LuCa$_2$Se$_3$ (space group P$\bar{3}$m1); r²SCAN; Re(ε) at 633 nm 0.96; ε″(633 nm) 0.90
RuBi$_2$AgO$_8$ (space group Cmmm); r²SCAN; incompressibility 147 GPa
YScO$_4$ (space group Cm); DD-r2SCANH with spin-orbit coupling; smallest vertical gap relative to the band gap E$_g$, both from DD-r2SCANH 0.21 eV
BaTiTe3 (space group C2221); HSE06; calculated VBM–CBM gap 0.00 eV